Simulation summary

Q: What does DFT-r2SCAN give for monoclinic SnAl$_{2}$InS$_{6}$ [No. 15]?
A: The quadrupole coupling size (Al) is 1.91 MHz, the highest NQR line (Al) is 0.513 MHz, the field gradient Vzz (Sn) is -2.87 ×10²¹ V/m² and the field gradient's asymmetry (Sn) is 0.42.

Q: What does r2SCAN+rVV10 give for trigonal Bi$_{4}$Mg$_{2}$Sr$_{3}$Li$_{2}$ [No. 164]?
A: The quadrupole coupling size (Mg) is 0.255 MHz and the highest NQR line (Mg) is 0.077 MHz.

Task: estimate the DFT-r2SCAN result for orthorhombic Cu$_{10}$ScSr [No. 47].
Answer: quadrupole coupling size (Sc) 20.2 MHz and highest NQR line (Sc) 4.30 MHz

Q: What does r2SCAN+rVV10 give for monoclinic SnSc$_{2}$Rb$_{2}$S$_{6}$ [No. 12]?
A: The quadrupole coupling size (Sc) is 2.59 MHz, the highest NQR line (Sc) is 0.555 MHz, the field gradient Vzz (Sn) is -1.75 ×10²¹ V/m² and the field gradient's asymmetry (Sn) is 0.45.

Task: estimate the DFT-r2SCAN result for hexagonal In$_{3}$PtPdSc$_{3}$ [No. 174].
Answer: quadrupole coupling size (Pd) 167 MHz, highest NQR line (Pd) 50.0 MHz, field gradient Vzz (In) -10.3 ×10²¹ V/m², field gradient's asymmetry (In) 0.51, quadrupole coupling size (In) 192 MHz and highest NQR line (In) 31.3 MHz

Task: estimate the r2SCAN+rVV10 result for orthorhombic InYbCaS$_{4}$ [No. 62].
Answer: quadrupole coupling size (In) 112 MHz and highest NQR line (In) 17.6 MHz

Q: What does DFT-r2SCAN give for monoclinic AuCuSe$_{2}$S$_{2}$ [No. 11]?
A: The quadrupole coupling size (S) is 30.3 MHz and the highest NQR line (S) is 16.8 MHz.

Q: What does DFT-r2SCAN give for monoclinic ordered PdIn$_{0.5}$Ga$_{0.5}$ [No. 4]?
A: The quadrupole coupling size (Ga) is 28.4 MHz and the highest NQR line (Ga) is 14.2 MHz.